Calculated properties

Sr2Nb5O9 in P4/mmm
functional: DFT-r2SCAN
absorption of a small sphere in water (400 to 700 nm): 20 μm²/μm³
absorption of a small sphere in water (700 to 1350 nm): 9.4 μm²/μm³

Nb3MnSb2 in P21/m
functional: DFT-r2SCAN
remark: the magnetic order is undecided
largest atomic moment: 3.90 μB
magnetisation: 0.00 T
size of the spin polarisation at Fermi level: 0.00 %
lead of parallel spins over the best other order: -3 meV per magnetic atom

Hg2Zn3S4Te in Imm2, orthorhombic, +1.6% biaxial strain in the (001) plane
functional: DFT-PBEsol
density of states within about 0.2 eV of the Fermi level: 0.038 states/eV per atom
energy relative to the unstrained cell: 2.179 meV/atom
mean in-plane stress, positive in tension: 0.984 GPa

SnAg4Sr in F-43m, cubic
functional: DFT-r2SCAN
calculated least direct gap with spin-orbit coupling: 0.23 eV